Q: What does r²SCAN give for a randomly substituted solid solution of YNb0.25Ta0.75O4 (space group C2/c, no. 15)?
A: The mean Nb–O NN distance is 1.89 Å and the mean Ta–O NN distance is 1.90 Å.

Q: What does r2SCAN+rVV10 give for a randomly substituted solid solution of Mo0.75Ta0.25Se2 (space group P63/mmc, no. 194)?
A: The mean Mo–Se NN distance is 2.54 Å and the mean Ta–Se NN distance is 2.57 Å.

Task: estimate the r²SCAN result for a randomly substituted solid solution of CdGe0.75Si0.25P2 (space group I-42d, no. 122).
Answer: mean Ge–P NN distance 2.33 Å and mean Si–P NN distance 2.26 Å

Q: What does r²SCAN give for a random alloy of Mo0.5Sn0.5Ni3 (space group Pmmn)?
A: The mean Mo–Ni NN distance is 2.55 Å and the mean Sn–Ni NN distance is 2.61 Å.